{"formula": "tetragonal Fe1 Ge2 Ir1 La1", "sg": "I-4m2", "xc": "r2SCAN", "density of states at the Fermi level with spin-orbit coupling [per eV per atom]": 0.46}
{"formula": "orthorhombic Pt4 Si4 Sr3", "sg": "Immm", "xc": "r2SCAN", "density of states at the Fermi level with spin-orbit coupling [per eV per atom]": 0.40}
{"formula": "cubic Al1 Co1 Pt1 Zn1", "sg": "F-43m", "xc": "r2SCAN", "density of states at the Fermi level with spin-orbit coupling [per eV per atom]": 0.21, "spin-orbit-corrected cohesive energy E_coh [eV/atom]": 4.29}
{"formula": "monoclinic Ir1 La8 Pt2", "sg": "C2/m", "xc": "r2SCAN", "density of states at the Fermi level with spin-orbit coupling [per eV per atom]": 0.93, "spin-orbit-corrected cohesive energy E_coh [eV/atom]": 4.97}